clinopyroxene-type LiVO3
functional: r²SCAN
conventional cell volume (40 atoms): 464.8 Å³

monoclinic Pb2 Se3 (space group #15)
functional: GFN1-xTB (tight binding)
remark: doubtful: it relaxed to a cell whose proportions differ from the given one's by over 8%
conventional cell volume: 512.9 Å³
number of formula units Z: 4

orthorhombic Cl1 Cr2 I1 S2 (space group #25)
functional: r²SCAN+rVV10
conventional cell volume: 136.7 Å³
number of formula units Z: 1
volume per atom: 22.78 Å³

rhombohedral K1 La1 S2 (space group #166)
functional: PBEsol+D3
conventional cell volume (hexagonal axes, 12 atoms): 334.2 Å³

cubic In1 Rh3 (space group #221)
functional: r²SCAN
conventional cell volume: 60.32 Å³
number of atoms in the cell: 4
volume per atom: 15.08 Å³

orthorhombic ordered GeSe0.5S0.5 (space group #26)
functional: r²SCAN+rVV10
conventional cell volume (8 atoms): 179.0 Å³

NaLuO2 (space group C2/m)
functional: r²SCAN
conventional cell volume (Z = 6): 306.0 Å³
volume per atom: 12.75 Å³

hexagonal Ir1 La1 (space group #194)
functional: r²SCAN
conventional cell volume (4 atoms): 100.3 Å³

orthorhombic Cu1 Hf3 N1 (space group #63)
functional: r²SCAN
conventional cell volume: 315.2 Å³
number of atoms in the cell: 20
volume per atom: 15.76 Å³

tetragonal Ge5 Ru3 Sm2 (space group #128)
functional: r²SCAN
conventional cell volume: 705.6 Å³
number of atoms in the cell: 40
volume per atom: 17.64 Å³

hexagonal In1 Nb1 S2 (space group #187)
functional: GGA-PBEsol
conventional cell volume: 80.47 Å³
number of formula units Z: 1

trigonal Al1 Cu2 Ga1 O4 (space group #164)
functional: PET-MAD-S 1.6 (machine-learned potential)
conventional cell volume (8 atoms): 83.32 Å³
volume per atom: 10.42 Å³

orthorhombic Ni1 S5 Ta2 (space group #63)
functional: r²SCAN
conventional cell volume (32 atoms): 663.4 Å³

tetragonal Be4 K1 N4 Y1 (space group #140)
functional: r²SCAN+rVV10
conventional cell volume (40 atoms): 468.8 Å³
volume per atom: 11.72 Å³

tetragonal Ag2 I4 Se1 (space group #87)
functional: GFN1-xTB (tight binding)
conventional cell volume: 472.2 Å³
number of atoms in the cell: 14

cubic TiC
functional: GGA-PBE
conventional cell volume: 81.35 Å³
number of formula units Z: 4

tetragonal Ba1 S3 (space group #113)
functional: WC
conventional cell volume: 191.4 Å³
number of atoms in the cell: 8

tetragonal As1 Cr1 Mn1 (space group #129)
functional: revTPSS
remark: doubtful
conventional cell volume (6 atoms): 82.94 Å³

rhombohedral Al1 Bi2 Ni1 O6 (space group #146)
functional: r²SCAN+U
conventional cell volume (hexagonal axes, 30 atoms): 352.5 Å³
volume per atom: 11.75 Å³

rhombohedral Co1 K1 S2 (space group #166)
functional: r²SCAN+rVV10
conventional cell volume (hexagonal axes): 216.6 Å³
number of formula units Z: 3

monoclinic Au1 Cl1 I2 (space group #11)
functional: r²SCAN+rVV10
conventional cell volume (8 atoms): 254.1 Å³
volume per atom: 31.76 Å³

rhombohedral Ga1 In1 Te2 (space group #160)
functional: LDA
conventional cell volume (hexagonal axes): 759.4 Å³
number of formula units Z: 6

CdZnSn (space group P63mc)
functional: LDA
conventional cell volume: 129.4 Å³
number of formula units Z: 2
volume per atom: 21.57 Å³

cubic Co6 Ni1 Rh1 (space group #225)
functional: r²SCAN
conventional cell volume: 362.9 Å³
number of atoms in the cell: 32
volume per atom: 11.34 Å³

hexagonal Mg7 P3 (space group #186)
functional: GGA-PBEsol
conventional cell volume: 387.9 Å³
number of atoms in the cell: 20

Y2AuIr (space group Fm-3m)
functional: PET-MAD-S 1.6 (machine-learned potential)
conventional cell volume (16 atoms): 343.4 Å³
volume per atom: 21.46 Å³

FePtCl6 (space group C2/c)
functional: r²SCAN+U+rVV10
conventional cell volume: 737.6 Å³
number of atoms in the cell: 32

triclinic Fr2 O14 Pu3 Te2 (space group #2)
functional: r²SCAN+U
conventional cell volume (Z = 1): 420.8 Å³
volume per atom: 20.04 Å³

cubic Ce1 Cu3 F12 Li4 (space group #204)
functional: r²SCAN+U
conventional cell volume: 407.2 Å³
number of atoms in the cell: 40

tetragonal S4 Ti5 (space group #87)
functional: r²SCAN
conventional cell volume (18 atoms): 296.5 Å³

Cu2MnCr3Se8 (space group R-3m)
functional: r²SCAN
conventional cell volume (hexagonal axes, Z = 3): 840.4 Å³
volume per atom: 20.01 Å³

tetragonal Au4 Ti1 (space group #87)
functional: PET-OMat-S (machine-learned potential)
conventional cell volume: 172.7 Å³
number of atoms in the cell: 10